Simulation summary

crystal & symmetry & method & remark & result \\
\hline
In$_{3}$P & R$\bar{3}$m & r2SCAN+rVV10 & - & energy above hull 77 meV/atom; cohesive energy 2.97 eV/atom; states at Fermi level 0.27 per eV per atom; unenhanced Sommerfeld coefficient 2.56 mJ/(mol K²); density 6.46 g/cm³ \\
Zr$_{2}$AuAl & Pmmm & r²SCAN & - & energy above hull 69 meV/atom; cohesive energy 5.12 eV/atom; states at Fermi level 0.70 per eV per atom; unenhanced Sommerfeld coefficient 6.56 mJ/(mol K²); density 8.74 g/cm³; formation energy with spin-orbit coupling -0.541 eV/atom \\
CaRh4Bi12 & Im-3 & r2SCAN+rVV10 & - & energy above hull 12 meV/atom; cohesive energy 3.56 eV/atom; states at Fermi level 0.40 per eV per atom; unenhanced Sommerfeld coefficient 16.1 mJ/(mol K²); density 10.7 g/cm³; formation energy with spin-orbit coupling -0.208 eV/atom \\
Y$_{8}$Ge$_{3}$PSe$_{4}$ & R$\bar{3}$m & r²SCAN & - & energy above hull 2 meV/atom; cohesive energy 5.38 eV/atom; states at Fermi level 0.16 per eV per atom; unenhanced Sommerfeld coefficient 5.9 mJ/(mol K²); density 5.36 g/cm³ \\
VNbCSn & P-6m2 & PBEsol+DMFT & - & electronic heat capacity coefficient γ 6.544 mJ/(mol K²) \\
V$_{3}$MoMn$_{2}$ & P4/mmm & r²SCAN & - & energy above hull 26 meV/atom; cohesive energy 4.52 eV/atom; states at Fermi level 0.37 per eV per atom; unenhanced Sommerfeld coefficient 5.22 mJ/(mol K²); density 7.25 g/cm³ \\
TiO & P-62m & PBEsol+DMFT & - & electronic heat capacity coefficient γ 0.522 mJ/(mol K²) \\
CmFe$_{2}$AsN & Cmcm & r²SCAN & - & energy above hull 0.0 meV/atom; cohesive energy 4.87 eV/atom; states at Fermi level 0.39 per eV per atom; unenhanced Sommerfeld coefficient 1.12 ×10⁻⁴ k_B/K per atom; density 10.26 g/cm³; net moment 6.8 μB per formula unit \\
Nb$_{2}$MoFe & P4/mmm & r²SCAN & - & energy above hull 64 meV/atom; cohesive energy 5.81 eV/atom; states at Fermi level 0.75 per eV per atom; unenhanced Sommerfeld coefficient 7.08 mJ/(mol K²); density 8.87 g/cm³ \\
C$_{4}$H$_{6}$O$_{4}$ & P2$_{1}$/c & r2SCAN+rVV10 & - & isochoric heat capacity (50 K) 29 J/(mol K); isochoric heat capacity (100 K) 62 J/(mol K); isochoric heat capacity (200 K) 98 J/(mol K); isochoric heat capacity (298 K) 132 J/(mol K); isochoric heat capacity (600 K) 214 J/(mol K); isochoric heat capacity (1000 K) 272 J/(mol K) \\
Ti$_{3}$V$_{2}$Mn$_{3}$ & Immm & r²SCAN & - & energy above hull 45 meV/atom; cohesive energy 4.24 eV/atom; states at Fermi level 0.77 per eV per atom; unenhanced Sommerfeld coefficient 14.56 mJ/(mol K²); density 6.25 g/cm³ \\
HfNiIrSn & F$\bar{4}$3m & r²SCAN & - & energy above hull 125 meV/atom; cohesive energy 5.90 eV/atom; states at Fermi level 0.62 per eV per atom; unenhanced Sommerfeld coefficient 5.88 mJ/(mol K²); density 13.96 g/cm³; formation energy with spin-orbit coupling -0.546 eV/atom \\
Y6PtO12 & R-3 & r²SCAN & - & energy above hull 49 meV/atom; cohesive energy 6.54 eV/atom; states at Fermi level 0.21 per eV per atom; unenhanced Sommerfeld coefficient 9.5 mJ/(mol K²); density 5.95 g/cm³; formation energy with spin-orbit coupling -3.162 eV/atom \\
non-crystalline Ge$_{12}$Sb$_{48}$Te$_{40}$ & - & r2SCAN+rVV10 & a learned potential made the glass & vibrational entropy at 300 K 5.82 k_B per atom; zero-point energy 18.5 meV/atom \\
non-crystalline Sn$_{0.77}$Zn$_{0.23}$O$_{1.77}$ & - & r2SCAN+rVV10 & a learned potential made the glass & vibrational entropy at 300 K 2.45 k_B per atom; zero-point energy 66.8 meV/atom \\
Y5Pt3 & P63/mcm & r²SCAN & - & energy above hull 41 meV/atom; cohesive energy 5.75 eV/atom; states at Fermi level 0.90 per eV per atom; unenhanced Sommerfeld coefficient 16.88 mJ/(mol K²); density 8.94 g/cm³; formation energy with spin-orbit coupling -1.035 eV/atom \\
ruthenium sesquisilicide (Ru2Si3) & Pbcn & r²SCAN & - & vibrational entropy (50 K) 5.0 J/(mol K); vibrational entropy (100 K) 24.0 J/(mol K); vibrational entropy (200 K) 71.5 J/(mol K); vibrational entropy (298 K) 110.5 J/(mol K); vibrational entropy (600 K) 190.5 J/(mol K); vibrational entropy (1000 K) 252.5 J/(mol K) \\
Y$_{3}$Cu$_{2}$Ag & P4/mmm & r²SCAN & - & energy above hull 17 meV/atom; cohesive energy 4.09 eV/atom; states at Fermi level 0.55 per eV per atom; unenhanced Sommerfeld coefficient 7.74 mJ/(mol K²); density 6.38 g/cm³ \\
Hf$_{5}$TaFe$_{4}$ & P4/mmm & PBEsol+DMFT & - & electronic heat capacity coefficient γ 15.07 mJ/(mol K²) \\
beta-silicon triboride (SiB3) & - & r²SCAN & - & isochoric heat capacity (50 K) 1.6 J/(mol K); isochoric heat capacity (100 K) 10.0 J/(mol K); isochoric heat capacity (200 K) 32.8 J/(mol K); isochoric heat capacity (298 K) 52.4 J/(mol K); isochoric heat capacity (600 K) 82.0 J/(mol K); isochoric heat capacity (1000 K) 92.8 J/(mol K) \\
YSc$_{2}$HfN$_{4}$ & P2/m & r²SCAN & - & energy above hull 50 meV/atom; cohesive energy 6.78 eV/atom; states at Fermi level 0.15 per eV per atom; unenhanced Sommerfeld coefficient 2.72 mJ/(mol K²); density 7.05 g/cm³; formation energy with spin-orbit coupling -2.065 eV/atom \\
HfRuIrAl & F$\bar{4}$3m & r²SCAN & - & isochoric heat capacity (50 K) 19.6 J/(mol K); isochoric heat capacity (100 K) 55.6 J/(mol K); isochoric heat capacity (200 K) 84.0 J/(mol K); isochoric heat capacity (298 K) 92.0 J/(mol K); isochoric heat capacity (600 K) 97.6 J/(mol K); isochoric heat capacity (1000 K) 99.2 J/(mol K) \\
non-crystalline B$_{0.5}$N$_{0.5}$ (2.735 g/cm3) & - & r2SCAN+rVV10 & a learned potential made the glass & vibrational entropy at 300 K 0.730 k_B per atom; zero-point energy 148 meV/atom \\
CuIn$_{5}$Te$_{8}$ & P$\bar{4}$2m & r2SCAN+rVV10 & - & isochoric heat capacity (50 K) 179 J/(mol K); isochoric heat capacity (100 K) 280 J/(mol K); isochoric heat capacity (200 K) 329 J/(mol K); isochoric heat capacity (298 K) 340 J/(mol K); isochoric heat capacity (600 K) 347 J/(mol K); isochoric heat capacity (1000 K) 349 J/(mol K) \\
Mg$_{4}$Pt$_{2}$Au & R$\bar{3}$m & r²SCAN & - & energy above hull 29 meV/atom; cohesive energy 3.82 eV/atom; states at Fermi level 0.36 per eV per atom; unenhanced Sommerfeld coefficient 5.88 mJ/(mol K²); density 9.08 g/cm³; formation energy with spin-orbit coupling -0.708 eV/atom \\
Cu$_{3}$Au$_{3}$Zn & P6$_{3}$/m & r²SCAN & - & energy above hull 17 meV/atom; cohesive energy 3.44 eV/atom; states at Fermi level 0.26 per eV per atom; unenhanced Sommerfeld coefficient 4.34 mJ/(mol K²); density 13.87 g/cm³; formation energy with spin-orbit coupling -0.099 eV/atom \\
Mn2RuRh & P4/mmm & r²SCAN & - & energy above hull 27 meV/atom; cohesive energy 4.81 eV/atom; states at Fermi level 0.59 per eV per atom; unenhanced Sommerfeld coefficient 5.56 mJ/(mol K²); density 9.55 g/cm³ \\
Ca$_{2}$Rh$_{12}$Si$_{7}$ & P$\bar{3}$ & r²SCAN & - & energy above hull 7 meV/atom; cohesive energy 5.78 eV/atom; states at Fermi level 0.42 per eV per atom; unenhanced Sommerfeld coefficient 20.8 mJ/(mol K²); density 8.07 g/cm³ \\
Be$_{3}$Sb$_{2}$P$_{4}$ & C2/m & PET-MAD, harmonic, at constant volume, on a structure that the potential relaxed and DFT didn't & - & harmonic heat capacity at 298 K by a learned potential 180.0 J/(mol K) \\
BiSn3Se6 & P21/m & r2SCAN+rVV10 & - & energy above hull 69 meV/atom; cohesive energy 3.30 eV/atom; states at Fermi level 0.17 per eV per atom; unenhanced Sommerfeld coefficient 4.0 mJ/(mol K²); density 6.27 g/cm³; formation energy with spin-orbit coupling -0.362 eV/atom \\
Sc$_{6}$SnP$_{2}$Se$_{3}$ & C2/m & r²SCAN & - & energy above hull 55 meV/atom; cohesive energy 5.10 eV/atom; states at Fermi level 0.38 per eV per atom; unenhanced Sommerfeld coefficient 10.8 mJ/(mol K²); density 4.58 g/cm³; formation energy with spin-orbit coupling -1.616 eV/atom \\
Co$_{2}$Ni$_{7}$ & P$\bar{3}$1m & PBEsol+DMFT & - & electronic heat capacity coefficient γ 185.67 mJ/(mol K²) \\